Calculated properties

r2SCAN+rVV10 gives amorphous N50Si50 at 2.854 g/cm³ (remark: a learned potential made the glass) a site-averaged N Born charge of -2.74 e and a site-averaged Si Born charge of 2.74 e.
r2SCAN+U predicts that UB4O8 [C2/c] has a hole effective mass at 2° from the c axis of 1.6 m_e, an effective hole mass parallel to b of 3.1 m_e and a hole effective mass at 2° from the normal to the bc plane of 32 m_e.